Calculated properties

chalcopyrite Ga2SbAs was studied in r2SCAN+rVV10, where its specific heat capacity at 300 K equals 0.281 J/(g K).
Mg2TiO4 (P4122) was studied in r²SCAN, where its specific heat capacity at 300 K equals 0.805 J/(g K).
Within r²SCAN, columbite CaNb2O6 is found to have a specific heat capacity at 300 K of 0.533 J/(g K).
Within r2SCAN+rVV10, In3GaSb4 (P-43m, cubic) is found to have a specific heat capacity at 300 K of 0.214 J/(g K).